First-principles data

Q: What does PET-OMAD-S+D3(BJ) (machine-learned potential) give for In$_{2}$N$_{3}$Y (Immm)?
A: The cell volume is 154.2 Å³, the number of formula units Z is 2 and the volume per atom is 12.85 Å³.

Q: What does MACE-MPA-0 (machine-learned potential) give for GeSi (P6$_{3}$/mmc)?
A: The cell volume is 73.52 Å³ and the number of formula units Z is 2.

Task: estimate the EAM (force field) result for AlCu$_{2}$Pt (P4/mmm) (remark: doubtful: it relaxed to a cell whose proportions differ from the given one's by over 8%).
Answer: cell volume (Z = 1) 52.65 Å³

Task: estimate the r2SCAN meta-GGA result for LaP$_{3}$Zn$_{3}$ (P6$_{3}$/mmc).
Answer: cell volume 286.6 Å³, number of formula units Z 2 and volume per atom 20.47 Å³

Q: What does r2SCAN meta-GGA give for Al$_{2}$Ge$_{2}$O$_{8}$Sr (P-3)?
A: The cell volume is 189.9 Å³, the number of atoms in the cell is 13 and the volume per atom is 14.61 Å³.

Task: estimate the SevenNet-0 (machine-learned potential) result for Cu$_{3}$FeHf$_{4}$ (P4/mmm).
Answer: cell volume (Z = 1) 132.2 Å³

Q: What does r2SCAN+U give for NaO$_{8}$PuW$_{2}$ (I-4)?
A: The cell volume (24 atoms) is 320.9 Å³.

Q: What does r2SCAN meta-GGA give for CaSbSc (P4/nmm)?
A: The cell volume is 163.1 Å³, the number of atoms in the cell is 6 and the volume per atom is 27.18 Å³.

Task: estimate the HSE06 hybrid DFT result for CuLi$_{11}$Mo$_{6}$O$_{24}$ (P1).
Answer: cell volume (Z = 1) 575.0 Å³

Q: What does r2SCAN meta-GGA give for BFePt (Cmcm)?
A: The cell volume (Z = 4) is 130.4 Å³.

Q: What does PET-OMat-S (machine-learned potential) give for AlN$_{2}$Y (R-3m)?
A: The cell volume (hexagonal axes, Z = 3) is 138.6 Å³.

Task: estimate the r2SCAN meta-GGA result for zinc-blende AsGa.
Answer: cell volume (8 atoms) 181.8 Å³ and volume per atom 22.73 Å³

Task: estimate the r2SCAN meta-GGA result for TiRhSn (F-43m).
Answer: cell volume (12 atoms) 231.8 Å³ and volume per atom 19.32 Å³

Task: estimate the r2SCAN meta-GGA result for CaNi$_{4}$O$_{6}$ (Cmcm).
Answer: cell volume 427.7 Å³ and number of atoms in the cell 44

Task: estimate the rVV10+U result for Cu$_{2}$MgSe$_{2}$SiTe$_{2}$ (Fmm2).
Answer: cell volume (32 atoms) 833.5 Å³

Q: What does r2SCAN meta-GGA give for ordered CdTe$_{0.875}$S$_{0.125}$ (F-43m)?
A: The cell volume (64 atoms) is 2170 Å³.